Calculated properties

At the r2SCAN+rVV10 level, C14H8N6Ni2 (space group C2/c) shows a hole mass along an axis tilted 7° from [10−1] of 27 m0 and a hole mass along the b-axis of 36 m0.
At the hybrid DFT (HSE06) level, hexagonal RaAl(BO3)F2 (space group P-62c, No. 190) shows a theoretical smallest direct gap of 7.86 eV.
According to r2SCAN+rVV10, orthorhombic Cd3MnTe4 (space group Pmm2, No. 25) has a magnitude of the Mn spin magnetic moment with spin-orbit coupling of 4.36 Bohr magnetons.
According to r2SCAN+U, trigonal Cs3Tl2NpCl9 (space group P-3m1, No. 164) has a theoretical smallest direct gap of 1.16 eV and a theoretical band-gap energy (incl. SOC) of 1.12 eV.
According to r2SCAN+rVV10, triclinic KAg2OsCl8 (space group P-1, No. 2) has an electron effective mass m* of 6.00 m0.
According to DFT (r2SCAN), Zr5Al3C (space group P63/mcm) (remark: In frozen waves, with the same functional and other k-points, the mode nearest to the one at 51 cm⁻¹ lies at 23, so that frequency is doubtful) has a pressure derivative of the highest mode frequency of 4.2 cm-1/GPa, a mode Grüneisen parameter of the highest-frequency phonon of 0.69, a lowest Grüneisen parameter among modes from 50 cm-1 upward of -0.6 and a bulk modulus (K) of 107 GPa.
According to DFT (r2SCAN), tetragonal LaScSn (space group I4/mmm, No. 139) has an elastic tensor component C11 of 98.2 GPa, an elastic tensor component C12 of 41.2 GPa, an elastic tensor component C13 of 33.0 GPa, an elastic tensor component C33 of 121 GPa, an elastic tensor component C44 of 30.9 GPa and an elastic tensor component C66 of 58.0 GPa.
According to r2SCAN+rVV10, Fm-3m CaSe(100) on an I-43m Li3NbO4(100) substrate has an ideal work of separation (W_sep) of 0.52 J m-2, a minimum distance across the interface d_min of 2.47 Å and a dipole potential step across the interface of 0.66 eV.
According to r2SCAN shifted to the HSE06 gap, hexagonal Gd2OSeF2 (space group P63/m, No. 176) has a long-wavelength limit of the optical refractive index n∞ of 2.12, a clamped-ion dielectric permittivity ε(∞) of 4.48, a n at 589 nm of 2.18, a birefringence in the long-wavelength limit of 0.092, a birefringence Δn at 589 nm of 0.109 and a νd of 24.
According to DFT (r2SCAN), Al4SiGe3P4 (space group Cm) (-2% biaxial strain in the (001) plane) has a lowest q = 0 optical phonon frequency ν_opt (minus sign if imaginary) of 69.76 cm⁻¹.
At the DFT (r2SCAN) level, BaMgPt2In (space group I-4m2) shows an In 5p orbital occupancy per atom of 2.4 and an occupied In 5p band center relative to the Fermi level of -3.24 eV.
At the DFT (r2SCAN) level, cubic Y2C (space group Fd-3m, No. 227) shows a volume dependence of the magnetic moment, ∂ln m/∂ln V of -0.97 and a B of 65.6 GPa.
At the r2SCAN+rVV10 level, P-43m Cu3NbSe4(110) on P-4m2 AlInP2(112) [zincblende (110)] shows a minimum distance across the interface d_min of 2.20 Å.
At the DFT (r2SCAN) level, rhombohedral MgMnO2 (space group R-3m, No. 166) shows a mean combined spin moment of each Mn atom and the polarization it induces of 4.95 Bohr magnetons.
According to DFT (r2SCAN), CmTiO4 (space group P2/c) has a theoretical band-gap energy (incl. SOC) of 0.00 eV.
At the DFT (r2SCAN) level, the (100) surface plane of monoclinic Ca3Ga2P4 (space group C2/c, No. 15) (terminated by half a layer of Ca over P, from the bulk band edges) shows a VBM depth below vacuum of 2.34 eV.
At the r2SCAN+rVV10 shifted to the HSE06 gap level, orthorhombic KGaGeSe3 (space group Cmcm, No. 63) shows a theoretical E_onset − Eg of 0.37 eV, an optical absorption edge at 10 μm⁻¹ (direct transitions only) of 1.55 eV, a linear absorption coefficient (direct transitions, 589 nm) of 10 per μm and an ideal solar cell efficiency for a 0.5 μm thick absorber with direct absorption only of 21.5 %.
According to DFT (r2SCAN), rhombohedral Ag2Ga3Al6 (space group R-3m, No. 166) has an imaginary part of the dielectric constant due to interband transitions at 0.5 eV of 175, an imaginary part of the dielectric constant due to interband transitions at 0.75 eV of 140, an imaginary part of the dielectric constant due to interband transitions at 1 eV of 102, an imaginary part of the dielectric constant due to interband transitions at 1.25 eV of 71, an imaginary part of the dielectric constant due to interband transitions at 1.5 eV of 58 and an imaginary part of the dielectric constant due to interband transitions at 2 eV of 22.
At the DFT (r2SCAN) level, Tl6Si2O7 (space group P-3) shows a bulk modulus K of 21 GPa.
At the r2SCAN+rVV10 level, cubic C8H24Cl6N2Re (space group Fm-3m, No. 225) shows a Js of 0.066 T.
At the rVV10 level, SnVS3Se (space group P3m1) shows a lowest q = 0 optical phonon frequency ν_opt (minus sign if imaginary) of 15.99 cm⁻¹.
According to r2SCAN with HSE06 band edges, In on Cd's site in Cd2ZnO3 (space group Imm2) (in the growth that favours it most) (remark: further charges may be stable; Its formation energy is below zero at every Fermi level, so either the crystal takes up this defect in bulk, or a competing phase that would limit it isn't listed) has a formation energy (EF = Eg/2) of -1.38 eV.
At the DFT (r2SCAN) level, η-Nb4Ni2C shows a Nb 4d orbital occupancy per atom of 4.2, an occupied Nb 4d band center relative to the Fermi level of -2.38 eV, a Ni 3d orbital occupancy per atom of 8.7, an occupied Ni 3d band center relative to the Fermi level of -2.20 eV, a C 2p orbital occupancy per atom of 3.2 and an occupied C 2p band center relative to the Fermi level of -4.07 eV.
According to DFT (r2SCAN), CuSi5(P2O7)6 (space group P-1) (remark: the magnetic order is undecided) has a maximum local magnetic moment of 0.67 Bohr magnetons and a Js of 0.02 T.